Computed values

Q: What does DFT (r2SCAN) give for Sc2CoAuGa4 [Amm2, orthorhombic]?
A: The interband part of Im ε(ω) at a photon energy of 3 eV is 14 and the interband part of Im ε(ω) at a photon energy of 5 eV is 9.8.

Task: estimate the DFT (r2SCAN) result for V5Ru4Ir [P4/mmm].
Answer: interband part of Im ε(ω) at a photon energy of 0.5 eV 105, interband part of Im ε(ω) at a photon energy of 0.75 eV 69, interband part of Im ε(ω) at a photon energy of 1 eV 48, interband part of Im ε(ω) at a photon energy of 1.25 eV 37, interband part of Im ε(ω) at a photon energy of 1.5 eV 37 and interband part of Im ε(ω) at a photon energy of 2 eV 37

Task: estimate the DFT (r2SCAN) result for Lu3Ni2Ge3 [Cmcm, orthorhombic].
Answer: interband part of Im ε(ω) at a photon energy of 3 eV 12 and interband part of Im ε(ω) at a photon energy of 5 eV 9.2

Task: estimate the DFT (r2SCAN) result for Dy2Mn3Cu9P7 [P-6, hexagonal].
Answer: interband part of Im ε(ω) at a photon energy of 3 eV 15 and interband part of Im ε(ω) at a photon energy of 5 eV 8.4

Q: What does DFT (r2SCAN) give for La2Cu3AgGa4 [P-4m2, tetragonal]?
A: The interband part of Im ε(ω) at a photon energy of 3 eV is 7.5 and the interband part of Im ε(ω) at a photon energy of 5 eV is 8.3.

Q: What does DFT (r2SCAN) give for Hf7B6C3 [Cmmm, orthorhombic]?
A: The interband part of Im ε(ω) at a photon energy of 3 eV is 15 and the interband part of Im ε(ω) at a photon energy of 5 eV is 7.7.

Task: estimate the DFT (r2SCAN) result for Ti6SnBi2 [P-62m, hexagonal].
Answer: interband part of Im ε(ω) at a photon energy of 3 eV 12 and interband part of Im ε(ω) at a photon energy of 5 eV 11

Task: estimate the DFT (r2SCAN) result for Ti2MoPt [Fm-3m, cubic].
Answer: interband part of Im ε(ω) at a photon energy of 3 eV 23 and interband part of Im ε(ω) at a photon energy of 5 eV 9.4

Task: estimate the DFT (r2SCAN) result for TaRuRh2 [P4/mmm].
Answer: interband part of Im ε(ω) at a photon energy of 0.5 eV 51, interband part of Im ε(ω) at a photon energy of 0.75 eV 32, interband part of Im ε(ω) at a photon energy of 1 eV 29, interband part of Im ε(ω) at a photon energy of 1.25 eV 41, interband part of Im ε(ω) at a photon energy of 1.5 eV 32 and interband part of Im ε(ω) at a photon energy of 2 eV 34

Task: estimate the r2SCAN+rVV10 result for CsMo3Te3 [P6_3/m, hexagonal].
Answer: interband part of Im ε(ω) at a photon energy of 0.5 eV 0.00, interband part of Im ε(ω) at a photon energy of 0.75 eV 0.18, interband part of Im ε(ω) at a photon energy of 1 eV 0.12, interband part of Im ε(ω) at a photon energy of 1.25 eV 1.9, interband part of Im ε(ω) at a photon energy of 1.5 eV 4.9 and interband part of Im ε(ω) at a photon energy of 2 eV 6.5

Task: estimate the DFT (r2SCAN) result for Zr2Rh4Pt2B [I4/mmm, tetragonal].
Answer: interband part of Im ε(ω) at a photon energy of 0.5 eV 30, interband part of Im ε(ω) at a photon energy of 0.75 eV 22, interband part of Im ε(ω) at a photon energy of 1 eV 17, interband part of Im ε(ω) at a photon energy of 1.25 eV 24, interband part of Im ε(ω) at a photon energy of 1.5 eV 35 and interband part of Im ε(ω) at a photon energy of 2 eV 23

Q: What does DFT (r2SCAN) give for La2RhPdP2 [P-6m2, hexagonal]?
A: The interband part of Im ε(ω) at a photon energy of 3 eV is 13 and the interband part of Im ε(ω) at a photon energy of 5 eV is 8.2.

Q: What does r2SCAN+rVV10 give for La8As4PS3 [R-3m, rhombohedral]?
A: The interband part of Im ε(ω) at a photon energy of 0.5 eV is 2.0, the interband part of Im ε(ω) at a photon energy of 0.75 eV is 0.79, the interband part of Im ε(ω) at a photon energy of 1 eV is 0.40, the interband part of Im ε(ω) at a photon energy of 1.25 eV is 0.26, the interband part of Im ε(ω) at a photon energy of 1.5 eV is 0.28 and the interband part of Im ε(ω) at a photon energy of 2 eV is 3.3.

Q: What does DFT (r2SCAN) give for CaLaPd5P2 [P4/mmm, tetragonal]?
A: The interband part of Im ε(ω) at a photon energy of 0.5 eV is 37, the interband part of Im ε(ω) at a photon energy of 0.75 eV is 41, the interband part of Im ε(ω) at a photon energy of 1 eV is 35, the interband part of Im ε(ω) at a photon energy of 1.25 eV is 30, the interband part of Im ε(ω) at a photon energy of 1.5 eV is 33 and the interband part of Im ε(ω) at a photon energy of 2 eV is 18.

Task: estimate the DFT (r2SCAN) result for Ti4Nb3Bi [P4/mmm].
Answer: interband part of Im ε(ω) at a photon energy of 0.5 eV 98, interband part of Im ε(ω) at a photon energy of 0.75 eV 69, interband part of Im ε(ω) at a photon energy of 1 eV 50, interband part of Im ε(ω) at a photon energy of 1.25 eV 39, interband part of Im ε(ω) at a photon energy of 1.5 eV 35 and interband part of Im ε(ω) at a photon energy of 2 eV 22

Task: estimate the DFT (r2SCAN) result for red copper oxide [P2_1/m, monoclinic].
Answer: interband part of Im ε(ω) at a photon energy of 3 eV 8.6 and interband part of Im ε(ω) at a photon energy of 5 eV 4.4

Task: estimate the DFT (r2SCAN) result for Cr3Si-type V3Pt.
Answer: interband part of Im ε(ω) at a photon energy of 3 eV 16 and interband part of Im ε(ω) at a photon energy of 5 eV 8.8

Task: estimate the r2SCAN+rVV10 result for Pt2TeS6 [P-31m, trigonal].
Answer: interband part of Im ε(ω) at a photon energy of 3 eV 23 and interband part of Im ε(ω) at a photon energy of 5 eV 7.6

Task: estimate the DFT (r2SCAN) result for TiNbVIr [F-43m, cubic].
Answer: interband part of Im ε(ω) at a photon energy of 0.5 eV 84, interband part of Im ε(ω) at a photon energy of 0.75 eV 95, interband part of Im ε(ω) at a photon energy of 1 eV 77, interband part of Im ε(ω) at a photon energy of 1.25 eV 53, interband part of Im ε(ω) at a photon energy of 1.5 eV 38 and interband part of Im ε(ω) at a photon energy of 2 eV 30

Task: estimate the DFT (r2SCAN) result for La4RhPd3 [Pmm2].
Answer: interband part of Im ε(ω) at a photon energy of 3 eV 14 and interband part of Im ε(ω) at a photon energy of 5 eV 8.1

Task: estimate the DFT (r2SCAN) result for Sr3Ag11 [Immm, orthorhombic].
Answer: interband part of Im ε(ω) at a photon energy of 0.5 eV 62, interband part of Im ε(ω) at a photon energy of 0.75 eV 50, interband part of Im ε(ω) at a photon energy of 1 eV 37, interband part of Im ε(ω) at a photon energy of 1.25 eV 24, interband part of Im ε(ω) at a photon energy of 1.5 eV 19 and interband part of Im ε(ω) at a photon energy of 2 eV 8.2

Q: What does DFT (r2SCAN) give for Ti3Co2Zn3 [P-62m, hexagonal]?
A: The interband part of Im ε(ω) at a photon energy of 3 eV is 19 and the interband part of Im ε(ω) at a photon energy of 5 eV is 7.4.

Q: What does DFT (r2SCAN) give for dititanium monoxide [Pnnm, orthorhombic]?
A: The interband part of Im ε(ω) at a photon energy of 0.5 eV is 33, the interband part of Im ε(ω) at a photon energy of 0.75 eV is 33, the interband part of Im ε(ω) at a photon energy of 1 eV is 29, the interband part of Im ε(ω) at a photon energy of 1.25 eV is 27, the interband part of Im ε(ω) at a photon energy of 1.5 eV is 24 and the interband part of Im ε(ω) at a photon energy of 2 eV is 22.

Task: estimate the r2SCAN+rVV10 result for SrSn2Bi [P4/mmm, tetragonal].
Answer: interband part of Im ε(ω) at a photon energy of 0.5 eV 70, interband part of Im ε(ω) at a photon energy of 0.75 eV 66, interband part of Im ε(ω) at a photon energy of 1 eV 55, interband part of Im ε(ω) at a photon energy of 1.25 eV 38, interband part of Im ε(ω) at a photon energy of 1.5 eV 31 and interband part of Im ε(ω) at a photon energy of 2 eV 16

Task: estimate the DFT (r2SCAN) result for ordered In0.875Ga0.125 [Fm-3m, cubic].
Answer: interband part of Im ε(ω) at a photon energy of 3 eV 4.4 and interband part of Im ε(ω) at a photon energy of 5 eV 0.92

Task: estimate the DFT (r2SCAN) result for YIr2In7 [I4/mmm].
Answer: interband part of Im ε(ω) at a photon energy of 0.5 eV 70, interband part of Im ε(ω) at a photon energy of 0.75 eV 34, interband part of Im ε(ω) at a photon energy of 1 eV 21, interband part of Im ε(ω) at a photon energy of 1.25 eV 19, interband part of Im ε(ω) at a photon energy of 1.5 eV 18 and interband part of Im ε(ω) at a photon energy of 2 eV 20

Task: estimate the DFT (r2SCAN) result for LaYMgGa [F-43m, cubic].
Answer: interband part of Im ε(ω) at a photon energy of 0.5 eV 9.3, interband part of Im ε(ω) at a photon energy of 0.75 eV 33, interband part of Im ε(ω) at a photon energy of 1 eV 32, interband part of Im ε(ω) at a photon energy of 1.25 eV 29, interband part of Im ε(ω) at a photon energy of 1.5 eV 29 and interband part of Im ε(ω) at a photon energy of 2 eV 26

Q: What does DFT (r2SCAN) give for ScPt4ZnGa2 [P4/mmm, tetragonal]?
A: The interband part of Im ε(ω) at a photon energy of 3 eV is 13 and the interband part of Im ε(ω) at a photon energy of 5 eV is 8.6.

Task: estimate the DFT (r2SCAN) result for LaMg3Ga2 [C2/m, monoclinic].
Answer: interband part of Im ε(ω) at a photon energy of 0.5 eV 51, interband part of Im ε(ω) at a photon energy of 0.75 eV 44, interband part of Im ε(ω) at a photon energy of 1 eV 36, interband part of Im ε(ω) at a photon energy of 1.25 eV 34, interband part of Im ε(ω) at a photon energy of 1.5 eV 33 and interband part of Im ε(ω) at a photon energy of 2 eV 26

Task: estimate the DFT (r2SCAN) result for Cu2Co3PdSe8 [R3m, rhombohedral].
Answer: interband part of Im ε(ω) at a photon energy of 0.5 eV 39, interband part of Im ε(ω) at a photon energy of 0.75 eV 38, interband part of Im ε(ω) at a photon energy of 1 eV 21, interband part of Im ε(ω) at a photon energy of 1.25 eV 17, interband part of Im ε(ω) at a photon energy of 1.5 eV 19 and interband part of Im ε(ω) at a photon energy of 2 eV 19

Q: What does r2SCAN+rVV10 give for La6Rh2IrTe3 [C2/m, monoclinic]?
A: The interband part of Im ε(ω) at a photon energy of 0.5 eV is 3.6, the interband part of Im ε(ω) at a photon energy of 0.75 eV is 5.6, the interband part of Im ε(ω) at a photon energy of 1 eV is 7.1, the interband part of Im ε(ω) at a photon energy of 1.25 eV is 6.9, the interband part of Im ε(ω) at a photon energy of 1.5 eV is 9.0 and the interband part of Im ε(ω) at a photon energy of 2 eV is 8.2.

Q: What does DFT (r2SCAN) give for Ho3CrB7 [Cmcm, orthorhombic]?
A: The interband part of Im ε(ω) at a photon energy of 0.5 eV is 30, the interband part of Im ε(ω) at a photon energy of 0.75 eV is 20, the interband part of Im ε(ω) at a photon energy of 1 eV is 17, the interband part of Im ε(ω) at a photon energy of 1.25 eV is 16, the interband part of Im ε(ω) at a photon energy of 1.5 eV is 14 and the interband part of Im ε(ω) at a photon energy of 2 eV is 14.